{"compound": "SrZnAsF", "space_group": "P4/nmm, No. 129", "system": "mobile electrons", "method": "HSE06 + SOC", "peak relaxation-time-normalized power factor at 300 K [×10¹⁰ W/(m K² s)]": 4.1, "peak relaxation-time-normalized power factor at 600 K [×10¹⁰ W/(m K² s)]": 10, "peak relaxation-time-normalized power factor at 900 K [×10¹⁰ W/(m K² s)]": 23}
{"compound": "niobium(IV) oxide", "space_group": "P2₁/c, No. 14", "system": "mobile electrons", "method": "HSE06 + SOC", "peak relaxation-time-normalized power factor at 300 K [×10¹⁰ W/(m K² s)]": 18, "peak relaxation-time-normalized power factor at 600 K [×10¹⁰ W/(m K² s)]": 28, "peak relaxation-time-normalized power factor at 900 K [×10¹⁰ W/(m K² s)]": 35}